Calculated properties

[SG4] Rb₃AuI₂ in Immm: lowest zone-centre optic mode frequency (negative when imaginary) = 29.92 cm^-1
[SevenNet-0 (machine-learned potential)] Ta₂WIr in Fm3̄m: lowest zone-centre optic mode frequency (negative when imaginary) = 42.15 cm^-1
[r²SCAN] K₂PdClBr₃ in Amm2: lowest zone-centre optic mode frequency (negative when imaginary) = 47.16 cm^-1, relative permittivity εr (electronic contribution, averaged over directions) = 2.910, zero-frequency electronic refractive index (directional average) = 1.706
[r²SCAN] ZrSnSi2CGe3 in Cm: lowest zone-centre optic mode frequency (negative when imaginary) = 53.37 cm^-1
[HSE] wurtzite GaN in P63mc, +4.5% shear strain between [1-100] and [11-20]: lowest zone-centre optic mode frequency (negative when imaginary) = 142.3 cm^-1
[r²SCAN] In2P2S2Te5Se in P1, -0.5% uniaxial strain along [010]: lowest zone-centre optic mode frequency (negative when imaginary) = 29.84 cm^-1
[PET-OMAD-S (machine-learned potential)] ordered In₀.₈Al₀.₂P₀.₈As₀.₂ in Imm2, ε_biax = +3% in the (010) plane: lowest zone-centre optic mode frequency (negative when imaginary) = 49.83 cm^-1
[r²SCAN] Ti2WIn in P4/mmm, +3% uniaxial strain along [110]: lowest zone-centre optic mode frequency (negative when imaginary) = 113.4 cm^-1
[GGA-PBEsol] Sc2In2S in R-3m, -0.5% uniaxial strain along [11-20]: lowest zone-centre optic mode frequency (negative when imaginary) = 47.60 cm^-1
[LDA] stannane (SnH₄) in C2/c, under 3 GPa pressure (remark: doubtful: it relaxed to a cell whose proportions differ from the given one's by over 8%): lowest zone-centre optic mode frequency (negative when imaginary) = 43.72 cm^-1
[r²SCAN] SrPbCu₂Sb₂ in P3̄m1: lowest zone-centre optic mode frequency (negative when imaginary) = 37.15 cm^-1
[GGA-PBEsol] GeSi2 in P-3m1, at 2 GPa: lowest zone-centre optic mode frequency (negative when imaginary) = 71.67 cm^-1, lattice thermal conductivity (κxx + κyy + κzz)/3 at 300 K = 67.12 W/m·K, lattice thermal conductivity κ⊥ (normal to c) at 300 K = 72.56 W/m·K, Tr(κL)/3 at 300 K with zero isotopic mass variance = 76.60 W/m·K
[r²SCAN] Li₅Pd in P6̄2m: lowest zone-centre optic mode frequency (negative when imaginary) = 116.1 cm^-1
[r²SCAN] Zn₂HfO₄ in C2/m, ε_biax = -0.5% in the (010) plane: lowest zone-centre optic mode frequency (negative when imaginary) = 83.52 cm^-1
[r2SCAN+rVV10] TiPtTe₄ in P3̄m1: lowest zone-centre optic mode frequency (negative when imaginary) = 28.81 cm^-1
[MACE-MPA-0 (machine-learned potential)] Ca₂AuGa₃ in Cm: lowest zone-centre optic mode frequency (negative when imaginary) = 54.78 cm^-1